Calculated properties

formula & space group & system & functional & remark & result \\
\hline
orthorhombic perovskite scandium aluminate & - & substitutional Si impurity at the Al site (Si$_{Al}$) & r2SCAN with HSE06 band edges & further charges may be stable & zero-phonon transition energy for hole capture by the q = 0 defect 5.73 eV; relaxation energy for hole capture in charge state 0 0.87 eV; average phonon energy ⟨ħω⟩ for hole trapping at a defect of charge 0 75 meV; lower-bound estimate of the Huang–Rhys parameter S for hole trapping in charge state 0 11.6; classical nonradiative hole-trapping barrier (defect charge 0 before capture) 6.84 eV; E$_{em}$ (radiative h⁺ capture, initial charge 0) 4.87 eV \\
strontium nitrate & Pa$\bar{3}$, #205 & H interstitial (H$_{i}$) & r2SCAN with HSE06 band edges & further charges may be stable & zero-phonon transition energy for hole capture by the q = -1 defect 3.23 eV; relaxation energy for hole capture in charge state -1 1.45 eV; average phonon energy ⟨ħω⟩ for hole trapping at a defect of charge -1 51 meV; classical nonradiative hole-trapping barrier (defect charge -1 before capture) 0.55 eV; E$_{em}$ (radiative h⁺ capture, initial charge -1) 1.78 eV; emission FWHM at 300 K for hole capture in charge state -1 0.74 eV \\
MgGeAs2 & I-42d & Ge on As's site & r2SCAN with HSE06 band edges & - & ZPL energy for electron capture by the 0 charge state 0.88 eV; lattice reorganization energy λ (e⁻ capture, initial q = 0) 0.23 eV; avg. phonon energy (e⁻ capture at q = 0) 27 meV; Huang–Rhys factor S (lower bound, electron capture, q = 0) 8.5; classical activation energy for non-radiative electron capture by a centre of charge 0 0.45 eV; PL peak position for radiative electron capture by the 0 charge state 0.65 eV \\
CdZn3Se4 & P-4m2 & interstitial Zn & r2SCAN+rVV10 with HSE06 band edges & further charges may be stable & zero-phonon transition energy for hole capture by the q = 0 defect 1.67 eV; relaxation energy for hole capture in charge state 0 0.45 eV; average phonon energy ⟨ħω⟩ for hole trapping at a defect of charge 0 21 meV; lower-bound estimate of the Huang–Rhys parameter S for hole trapping in charge state 0 21.5; classical nonradiative hole-trapping barrier (defect charge 0 before capture) 0.85 eV; E$_{em}$ (radiative h⁺ capture, initial charge 0) 1.23 eV \\
Ge$_3$Sb$_2$O$_9$ & P6$_3$/m, #176 & substitutional Sn impurity at the Sb site (Sn$_{Sb}$) & r2SCAN+rVV10 with HSE06 band edges & - & ZPL energy for electron capture by the 0 charge state 2.66 eV; lattice reorganization energy λ (e⁻ capture, initial q = 0) 1.03 eV; avg. phonon energy (e⁻ capture at q = 0) 54 meV; PL peak position for radiative electron capture by the 0 charge state 1.62 eV; emission linewidth at 300 K for electron capture by the 0 charge state 0.63 eV \\
scheelite-type SrZnF$_4$ & - & substitutional S impurity at the F site (S$_{F}$) & r2SCAN with HSE06 band edges & further charges may be stable & ZPL energy for electron capture by the 0 charge state 3.87 eV; lattice reorganization energy λ (e⁻ capture, initial q = 0) 1.70 eV; avg. phonon energy (e⁻ capture at q = 0) 34 meV; Huang–Rhys factor S (lower bound, electron capture, q = 0) 50.6; classical activation energy for non-radiative electron capture by a centre of charge 0 0.70 eV; PL peak position for radiative electron capture by the 0 charge state 2.18 eV \\
indium(III) antimonide-I & - & Sb self-interstitial (Sb$_{i}$) & r2SCAN+rVV10 with HSE06 band edges & - & zero-phonon transition energy for hole capture by the q = 0 defect 0.19 eV; relaxation energy for hole capture in charge state 0 0.06 eV \\
Nb$_2$Se$_9$ & P$\bar{1}$, #2 & missing Nb atom (V$_{Nb}$), 2i Wyckoff site with reduced coordinates (0.41, 0.4, 0.36) & r2SCAN+rVV10 with HSE06 band edges & further charges may be stable & ZPL energy for electron capture by the 0 charge state 0.78 eV; lattice reorganization energy λ (e⁻ capture, initial q = 0) 0.13 eV; PL peak position for radiative electron capture by the 0 charge state 0.65 eV; emission linewidth at 300 K for electron capture by the 0 charge state 0.19 eV \\
AgInTeS & Cc, monoclinic & Sm substituting for Ag & r2SCAN+rVV10 with HSE06 band edges & further charges may be stable & zero-phonon transition energy for hole capture by the q = 0 defect 0.87 eV; relaxation energy for hole capture in charge state 0 0.46 eV; average phonon energy ⟨ħω⟩ for hole trapping at a defect of charge 0 15 meV; lower-bound estimate of the Huang–Rhys parameter S for hole trapping in charge state 0 30.2; classical nonradiative hole-trapping barrier (defect charge 0 before capture) 0.09 eV; E$_{em}$ (radiative h⁺ capture, initial charge 0) 0.41 eV \\
ZnAlON & Pmc2$_1$, #26 & missing Al atom (V$_{Al}$) & r2SCAN with HSE06 band edges & further charges may be stable & zero-phonon transition energy for hole capture by the q = -2 defect 1.98 eV; relaxation energy for hole capture in charge state -2 0.64 eV; average phonon energy ⟨ħω⟩ for hole trapping at a defect of charge -2 59 meV; lower-bound estimate of the Huang–Rhys parameter S for hole trapping in charge state -2 10.9; classical nonradiative hole-trapping barrier (defect charge -2 before capture) 0.70 eV; E$_{em}$ (radiative h⁺ capture, initial charge -2) 1.34 eV \\
Sr2RhSbO6 & P21/c & Rh on Sr's site & r2SCAN with HSE06 band edges & - & zero-phonon transition energy for hole capture by the q = 0 defect 1.33 eV; classical nonradiative hole-trapping barrier (defect charge 0 before capture) 0.08 eV \\
Ag$_2$Zr(SeO$_3$)$_2$F$_2$ & Cmce, #64 & antisite Zr on the Ag sublattice (Zr$_{Ag}$), Wyckoff position 8d at (0.22, 0, 0) & r2SCAN with HSE06 band edges & further charges may be stable & ZPL energy for electron capture by the +2 charge state 2.32 eV; lattice reorganization energy λ (e⁻ capture, initial q = +2) 1.12 eV; avg. phonon energy (e⁻ capture at q = +2) 58 meV; classical activation energy for non-radiative electron capture by a centre of charge +2 0.32 eV; PL peak position for radiative electron capture by the +2 charge state 1.19 eV; emission linewidth at 300 K for electron capture by the +2 charge state 0.67 eV \\
MgZnSeS & R3m & Cr on Mg's site & r2SCAN with HSE06 band edges & - & ZPL energy for electron capture by the +1 charge state 2.11 eV; lattice reorganization energy λ (e⁻ capture, initial q = +1) 0.45 eV; avg. phonon energy (e⁻ capture at q = +1) 36 meV; Huang–Rhys factor S (lower bound, electron capture, q = +1) 12.5; classical activation energy for non-radiative electron capture by a centre of charge +1 1.55 eV; PL peak position for radiative electron capture by the +1 charge state 1.67 eV \\
InGa2Sb3 & Cc & Sb on Ga's site, site 4a at 0.0 0.42 -0.0 & r2SCAN+rVV10 with HSE06 band edges & - & zero-phonon transition energy for hole capture by the q = +1 defect 0.35 eV; relaxation energy for hole capture in charge state +1 0.10 eV; average phonon energy ⟨ħω⟩ for hole trapping at a defect of charge +1 16 meV; lower-bound estimate of the Huang–Rhys parameter S for hole trapping in charge state +1 6.1; classical nonradiative hole-trapping barrier (defect charge +1 before capture) 0.16 eV; E$_{em}$ (radiative h⁺ capture, initial charge +1) 0.25 eV \\
Sr$_3$WN$_4$ & Pmn2$_1$, #31 & substitutional C impurity at the N site (C$_{N}$), 4b position, fractional coordinates 0.2, 0.69, 0.55 & r2SCAN with HSE06 band edges & further charges may be stable & zero-phonon transition energy for hole capture by the q = -1 defect 1.58 eV; relaxation energy for hole capture in charge state -1 0.44 eV; average phonon energy ⟨ħω⟩ for hole trapping at a defect of charge -1 61 meV; lower-bound estimate of the Huang–Rhys parameter S for hole trapping in charge state -1 7.2; classical nonradiative hole-trapping barrier (defect charge -1 before capture) 0.76 eV; E$_{em}$ (radiative h⁺ capture, initial charge -1) 1.15 eV \\
zirconium germanate & I4$_1$/a, #88 & substitutional N impurity at the O site (N$_{O}$) & r2SCAN with HSE06 band edges & - & ZPL energy for electron capture by the 0 charge state 3.44 eV; avg. phonon energy (e⁻ capture at q = 0) 55 meV; PL peak position for radiative electron capture by the 0 charge state 2.29 eV \\